DFT results

Compound & Symmetry & Theory & Result \\
\hline
tetragonal V₂CoNi & P4/mmm & r²SCAN & unscreened free-carrier plasma energy ħω_p 5.40 eV; minimum unscreened plasma energy over polarizations 4.67 eV; lowest bulk plasmon energy 14.57 eV; quasi-static Q_LSPR (−ε_1/ε_2) at 633 nm 0.01; solar absorptance at zero transmittance 35 %; T_lum (film thickness 10 nm) 13 % \\
BaCrPuN4 & P-1 & r²SCAN & minimum Cr–N interatomic distance 1.69 Å; minimum Pu–N interatomic distance 2.32 Å; minimum Ba–N interatomic distance 2.78 Å \\